DFT results

With PET-OMAD-S (machine-learned potential), we obtain for Zr2Ti2SnSb in I4mm an enthalpy of formation of -0.6 eV/atom.
With MACE-MPA-0 (machine-learned potential), we obtain for MnW2Co3Pt3Ni3 in P-1 an enthalpy of formation of -0.1 eV/atom.
With PET-MAD-S 1.6 (machine-learned potential), we obtain for CuAgCdSnSe2Te2 in P1 an enthalpy of formation of -0.4 eV/atom.
With r2SCAN meta-GGA, we obtain for BaCaSeTe in Cm an enthalpy of formation of -2.1 eV/atom.
Calculations on Li2MnBr6 in P-31m with r2SCAN+U+rVV10 yield an enthalpy of formation of -1.1 eV/atom.
Calculations on orthorhombic PbHfO3 in Pbam with PBE0 yield an enthalpy of formation of -2.6 eV/atom.
With r2SCAN meta-GGA, we obtain for AgZnAl2 in C2/m an enthalpy of formation of 0.0 eV/atom.
With r2SCAN meta-GGA, we obtain for Dy2Ni2Al in Immm an enthalpy of formation of -0.6 eV/atom.
Calculations on Pb3SnI2Br6 in C2/m with r2SCAN+rVV10 yield an enthalpy of formation of -0.9 eV/atom.
With r2SCAN+rVV10, we obtain for La5BiS4 in C2/m an enthalpy of formation of -2.2 eV/atom.
Calculations on CaMgAuIn in Cmc21 with PET-MAD-S 1.6 (machine-learned potential) yield an enthalpy of formation of -0.6 eV/atom.
Calculations on Y(CO3)(OH) in P212121 with r2SCAN meta-GGA yield an enthalpy of formation of -2.3 eV/atom.
Calculations on NdPd3S4 in Pm-3n with r2SCAN meta-GGA yield an enthalpy of formation of -1.1 eV/atom.
With HSE06 hybrid DFT, we obtain for Sm2HgO4 in C2/m an enthalpy of formation of -2.7 eV/atom.
With r2SCAN meta-GGA, we obtain for ZrReSn2S8 in C2/m an enthalpy of formation of -0.7 eV/atom.
Calculations on ZnCN2 in I-4m2 with r2SCAN+rVV10 yield an enthalpy of formation of -0.2 eV/atom.
With MACE-MPA-0 (machine-learned potential), we obtain for HfTi2ZrN4 in P3m1 an enthalpy of formation of -1.7 eV/atom.
Calculations on Y2NiSnSe6 in Pbcn with r2SCAN+rVV10 yield an enthalpy of formation of -1.3 eV/atom.
With r2SCAN meta-GGA, we obtain for SrMgAu2In in I-4m2 an enthalpy of formation of -0.7 eV/atom.
With r2SCAN meta-GGA, we obtain for Sr3Au6Sn2Si in P-3m1 an enthalpy of formation of -0.6 eV/atom.
Calculations on PrRuO4 in P21/c with r2SCAN+U yield an enthalpy of formation of -2.2 eV/atom.
With r2SCAN meta-GGA, we obtain for Hf2Pd in I4/mmm an enthalpy of formation of -0.5 eV/atom.
With r2SCAN meta-GGA, we obtain for Ba2Ni3N2 in Cmce an enthalpy of formation of -0.5 eV/atom.
With r2SCAN+rVV10, we obtain for Rb2CdSiTe4 in C2 an enthalpy of formation of -0.7 eV/atom.